{"compound": "Cu2SnSeS2", "space_group": "Cmc21", "method": "DFT (r2SCAN)", "E above hull [meV/atom]": 31, "cohesive energy [eV/atom]": 3.63, "DOS at E_F [per eV per atom]": 0.004, "γ_band [mJ/(mol K²)]": 0.066, "D_calc [g/cm3]": 5.12, "formation enthalpy with spin-orbit coupling [eV/atom]": -0.384}
{"compound": "Ti4MoCu3", "space_group": "P4/mmm", "method": "DFT (r2SCAN)", "E above hull [meV/atom]": 45, "cohesive energy [eV/atom]": 4.60, "DOS at E_F [per eV per atom]": 0.67, "γ_band [mJ/(mol K²)]": 12.64, "D_calc [g/cm3]": 6.72}
{"compound": "SrFeP2O7", "space_group": "P21/c", "method": "r²SCAN+U", "C_V,m at 50 K [J/(mol K)]": 32, "C_V,m at 100 K [J/(mol K)]": 82, "C_V,m at 200 K [J/(mol K)]": 145, "C_V,m at 298 K [J/(mol K)]": 183, "C_V,m at 600 K [J/(mol K)]": 238, "C_V,m at 1000 K [J/(mol K)]": 260}
{"compound": "Sc6CO3N2", "space_group": "C2/m", "method": "DFT (r2SCAN)", "E above hull [meV/atom]": 0.0, "cohesive energy [eV/atom]": 6.74, "DOS at E_F [per eV per atom]": 0.22, "γ_band [mJ/(mol K²)]": 6.1, "D_calc [g/cm3]": 4.34}
{"compound": "amorphous Zr58Al42 oxide", "method": "r²SCAN+rVV10", "remark": "a learned potential made the glass", "vibrational entropy S_vib at 300 K [k_B per atom]": 2.00, "zero-point energy [meV/atom]": 76.8}
{"compound": "Hf2AuAl2", "space_group": "C2/m", "method": "DFT (r2SCAN)", "E above hull [meV/atom]": 53, "cohesive energy [eV/atom]": 5.18, "DOS at E_F [per eV per atom]": 0.36, "γ_band [mJ/(mol K²)]": 4.20, "D_calc [g/cm3]": 10.86, "formation enthalpy with spin-orbit coupling [eV/atom]": -0.537}
{"compound": "infinite-layer PrNiO2", "method": "PBEsol+DMFT", "electronic specific heat coefficient [mJ/(mol K²)]": 23.068}
{"compound": "ScCo4Zn", "space_group": "F-43m", "method": "DFT (r2SCAN)", "E above hull [meV/atom]": 12, "cohesive energy [eV/atom]": 4.23, "DOS at E_F [per eV per atom]": 0.98, "γ_band [mJ/(mol K²)]": 13.86, "D_calc [g/cm3]": 7.44}
{"compound": "MoRh3Ga2", "space_group": "P4/mmm", "method": "DFT (r2SCAN)", "E above hull [meV/atom]": 16, "cohesive energy [eV/atom]": 5.14, "DOS at E_F [per eV per atom]": 0.48, "γ_band [mJ/(mol K²)]": 6.78, "D_calc [g/cm3]": 10.89}
{"compound": "Ca8Ag2In", "space_group": "Cm", "method": "DFT (r2SCAN)", "E above hull [meV/atom]": 45, "cohesive energy [eV/atom]": 2.48, "DOS at E_F [per eV per atom]": 0.85, "γ_band [mJ/(mol K²)]": 21.9, "D_calc [g/cm3]": 2.99}
{"compound": "Sc3MgGa12", "space_group": "P4/mmm", "method": "DFT (r2SCAN)", "E above hull [meV/atom]": 34, "cohesive energy [eV/atom]": 3.37, "DOS at E_F [per eV per atom]": 0.43, "γ_band [mJ/(mol K²)]": 16.0, "D_calc [g/cm3]": 6.05}
{"compound": "Bi3InS6", "space_group": "P21/m", "method": "r²SCAN+rVV10, harmonic", "first phonon band gap edge ratio from r2SCAN (upper/lower, 1 when there is no gap)": 1, "vibrational zero-point energy at the r²SCAN level [meV/atom]": 30.3, "r2SCAN vibrational entropy at 298 K [J/(mol K)]": 368}